Simulation summary

Formula & Space group & Functional & Result \\
\hline
ordered Zr$_{0.5}$Ti$_{0.5}$S$_{3}$ & Pm, #6 & r²SCAN+rVV10 & energy above the hull (EAH) 17 meV atom⁻¹; cohesive energy E$_{c}$ 4.95 eV per atom; crystallographic density D$_{x}$ 3.48 g/cm3 \\
MgNa$_{2}$Te$_{2}$ & Ibam, #72 & r²SCAN+rVV10 & energy above the hull (EAH) 15 meV atom⁻¹; cohesive energy E$_{c}$ 2.89 eV per atom; crystallographic density D$_{x}$ 3.53 g/cm3; ΔE$_{f}$ with SOC -1.064 eV per atom \\
CsO$_{8}$P$_{2}$Re & P$\bar{3}$, #147 & r2SCAN & energy above the hull (EAH) 20 meV atom⁻¹; cohesive energy E$_{c}$ 5.31 eV per atom; crystallographic density D$_{x}$ 4.45 g/cm3; ΔE$_{f}$ with SOC -2.167 eV per atom \\
AgSnSbTe3 & P21/m & r²SCAN+rVV10 & energy above the hull (EAH) 52 meV atom⁻¹; cohesive energy E$_{c}$ 2.95 eV per atom; crystallographic density D$_{x}$ 6.74 g/cm3; ΔE$_{f}$ with SOC -0.114 eV per atom \\
CeAgOTe & P4/nmm & r2SCAN & energy above the hull (EAH) 0.0 meV atom⁻¹; cohesive energy E$_{c}$ 5.04 eV per atom; crystallographic density D$_{x}$ 7.41 g/cm3; ΔE$_{f}$ with SOC -2.041 eV per atom \\
Am$_{2}$BaO$_{6}$Sr & P2$_{1}$/m, #11 & r2SCAN & energy above the hull (EAH) 14 meV atom⁻¹; cohesive energy E$_{c}$ 5.61 eV per atom; crystallographic density D$_{x}$ 8.29 g/cm3; ΔE$_{f}$ with SOC -3.152 eV per atom \\
CaO$_{9}$Sb$_{2}$Sr$_{3}$ & P2$_{1}$/c, #14 & r2SCAN & energy above the hull (EAH) 0.0 meV atom⁻¹; cohesive energy E$_{c}$ 5.12 eV per atom; crystallographic density D$_{x}$ 5.59 g/cm3; ΔE$_{f}$ with SOC -2.576 eV per atom \\
Rb2SrV4O12 & P4/nbm & r2SCAN & energy above the hull (EAH) 2 meV atom⁻¹; cohesive energy E$_{c}$ 5.64 eV per atom; crystallographic density D$_{x}$ 3.23 g/cm3 \\
BrClF$_{2}$Sr$_{2}$ & P4mm, #99 & r2SCAN & energy above the hull (EAH) 6 meV atom⁻¹; cohesive energy E$_{c}$ 4.82 eV per atom; crystallographic density D$_{x}$ 4.34 g/cm3 \\
As$_{2}$HfIr$_{2}$Zr & Pm, #6 & r2SCAN & energy above the hull (EAH) 0.0 meV atom⁻¹; cohesive energy E$_{c}$ 6.37 eV per atom; crystallographic density D$_{x}$ 11.7 g/cm3; ΔE$_{f}$ with SOC -1.023 eV per atom \\
RbBa2MnCl8 & P-1 & r²SCAN+U+rVV10 & energy above the hull (EAH) 70 meV atom⁻¹; crystallographic density D$_{x}$ 3.29 g/cm3 \\
CuNiO$_{6}$Pt$_{2}$ & Cmmm, #65 & r²SCAN+U & energy above the hull (EAH) 33 meV atom⁻¹; crystallographic density D$_{x}$ 9.59 g/cm3; ΔE$_{f}$ with SOC -0.826 eV per atom \\